PET-OMat-S (machine-learned potential) gives Rb4ZrTiBi4 in I222 a unit-cell volume of 907.1 Å³, a number of formula units Z of 2 and a volume per atom of 45.36 Å³.
SevenNet-l3i5+D3(BJ) (machine-learned potential) gives TaNbO5 in P2/m, no. 10 a unit cell volume of 197.9 Å³, a number of formula units Z of 2 and a volume per atom of 14.14 Å³.
DFT-r2SCAN predicts that ScMoFe in Imma, no. 74 has a unit cell volume of 197.3 Å³ and a number of atoms in the cell of 12.
PET-MAD-S 1.6+D3(BJ) (machine-learned potential) predicts that cubic BaTiO3 in Pm-3m, no. 221 has a cell volume of 63.08 Å³ and a number of formula units Z of 1.
DFT-PBEsol gives MoNi4 in C2/m a unit cell volume of 115.5 Å³ and a number of atoms in the cell of 10.
DFT-r2SCAN predicts that Ti3Ni4Ga2 in R-3m has a volume of the conventional unit cell (hexagonal axes, Z = 3) of 369.4 Å³.
DFT-PBE gives In3ScO6 in R3, no. 146 a cell volume V (hexagonal axes, 30 atoms) of 387.2 Å³.
PET-OMAD-S+D3(BJ) (machine-learned potential) gives BaMgTiSe4 in P4/nbm, no. 125 a unit cell volume (14 atoms) of 398.5 Å³.